spinel MgFe2O4; r²SCAN+U (remark: without scattering by spins); r2SCAN+U phonon thermal conductivity in the a direction at 300 K from Boltzmann transport theory: 21.69 W m-1 K-1; lattice contribution to the thermal conductivity along b at 300 K (Peierls–Boltzmann equation, r2SCAN with a Hubbard U correction): 21.69 W m-1 K-1; κ_ph ∥ c (300 K, BTE, r2SCAN with Hubbard U): 21.69 W m-1 K-1; lattice thermal conductivity along the most conductive direction at 300 K (BTE, r2SCAN+U): 21.69 W m-1 K-1; r2SCAN+U BTE mean phonon thermal conductivity at 300 K neglecting phonon-isotope scattering: 21.82 W m-1 K-1
barium copper tin phosphide (BaCu4SnP2) (No. 123); DFT-r2SCAN; position of the reflectivity dip: 450 nm; reflectivity at the dip wavelength: 31 %